Calculated properties

Crystal, Symmetry, System, lab value, Functional, Remark, Result
C14H14Cl2N4Zn, P21, "(100) facet, top layer H (out of CH2), then H (out of NH), H, a half layer of C, C, N (out of NH), Cl, CH (out of CH2) and CH3, from the bulk band edges", -, r2SCAN+rVV10, -, surface electron affinity 1.4 eV
Ba2NbO6Tb, I4/m, "(001) facet, top layer O, then 2 Ba, from the bulk band edges", -, r²SCAN, 4f levels left out, surface electron affinity 0.6 eV
Bi2NiO6Ti, R3, "(11-20) facet, top layer 2 O, then O, from the bulk band edges", -, HSE06, -, surface electron affinity 3.5 eV
Eu3As2S8, R-3c, "(0001) surface, ending in As over 3 S, from the bulk band edges", -, HSE06, -, surface electron affinity 4.3 eV
Ca2HfS4, Cmmm, "(010) surface, ending in S over 2 Ca, from the bulk band edges", -, HSE06, -, surface electron affinity 3.1 eV
calcium tantalum oxynitride (CaTaO2N), Pmc21, "(100) facet, top layer N, then Ta, from the bulk band edges", -, r²SCAN, -, surface electron affinity 3.6 eV
beta-Si3N4, P63/m, "(10-10) surface, ending in Si over N, from the bulk band edges", Si3N4 (amorphous): surface electron affinity 2.1 eV, HSE06, -, surface electron affinity 1.2 eV
ordered GeSe0.5Te0.5, -, "two-dimensional crystal, -1.5% uniaxial strain along a shortest lattice vector", -, LDA, doubtful, electron affinity 3.8 eV